First-principles data

* rhombohedral BaMg2(AsO4)2 (space group R-3, no. 148): r2SCAN √⟨u²⟩ per Cartesian component for Ba at 0 K 0.042 Å, √⟨u²⟩ per Cartesian component for Mg at 0 K 0.050 Å, √⟨u²⟩ per Cartesian component for As at 0 K 0.034 Å, √⟨u²⟩ per Cartesian component for O at 0 K 0.057 Å
* triclinic C2H7GdO8S (space group P-1, no. 2): r2SCAN+rVV10 √⟨u²⟩ per Cartesian component for Gd at 0 K 0.033 Å, √⟨u²⟩ per Cartesian component for H at 0 K 0.153 Å, √⟨u²⟩ per Cartesian component for C at 0 K 0.063 Å, √⟨u²⟩ per Cartesian component for O at 0 K 0.064 Å, √⟨u²⟩ per Cartesian component for S at 0 K 0.042 Å
* orthorhombic SrMg14FeO16 (space group Pmmm, no. 47): r2SCAN+U √⟨u²⟩ per Cartesian component for Sr at 0 K 0.035 Å, √⟨u²⟩ per Cartesian component for Mg at 0 K 0.050 Å, √⟨u²⟩ per Cartesian component for Fe at 0 K 0.039 Å, √⟨u²⟩ per Cartesian component for O at 0 K 0.055 Å
* monoclinic CoTeO4 (space group P2/m, no. 10): r2SCAN+U+rVV10 √⟨u²⟩ per Cartesian component for Co at 0 K 0.045 Å, √⟨u²⟩ per Cartesian component for Te at 0 K 0.031 Å, √⟨u²⟩ per Cartesian component for O at 0 K 0.054 Å
* monoclinic erbium orthotantalate (space group P2/c, no. 13): r2SCAN √⟨u²⟩ per Cartesian component for Er at 0 K 0.029 Å, √⟨u²⟩ per Cartesian component for Ta at 0 K 0.026 Å, √⟨u²⟩ per Cartesian component for O at 0 K 0.053 Å